DFT results

Compound; Symmetry; Functional; Result
ThSiAs; P4/nmm; r2SCAN+rVV10; "conventional cell volume 140.0 Å³; number of formula units Z 2"
Ti₂ZrSnS₈; Cm; rVV10; "conventional cell volume 525.3 Å³; number of atoms in the cell 24"
MnVTe₄; P6̄m2; rev-vdW-DF2; "conventional cell volume 149.9 Å³; number of atoms in the cell 6"
LaYRu₂Si₂; P4mm; rev-vdW-DF2; conventional cell volume (6 atoms) 122.2 Å³
SrCuAsF; P4/nmm; DFT-PBEsol; conventional cell volume (Z = 2) 141.0 Å³
CuAu-ordered InGaP₂; P4̄m2; DFT-PBE; conventional cell volume (4 atoms) 94.28 Å³
Na6I5Cl; C2/m; SevenNet-0 (machine-learned potential); "conventional cell volume 779.9 Å³; number of formula units Z 2; volume per atom 32.50 Å³"
Ni₃Pd₄Zn; P4/mmm; DFT (r2SCAN); "conventional cell volume 105.4 Å³; number of atoms in the cell 8"
Sc₃Al; P6₃/mmc; DFT (r2SCAN); conventional cell volume (Z = 2) 174.5 Å³
Sr2HfReO6; P21/c; DFT (r2SCAN); "conventional cell volume (20 atoms) 261.0 Å³; volume per atom 13.05 Å³"
ThReB₄; Cmmm; DFT (r2SCAN); "conventional cell volume 267.6 Å³; number of formula units Z 4"
NiPd3; Cmmm; DFT (r2SCAN); "conventional cell volume 113.1 Å³; number of formula units Z 2"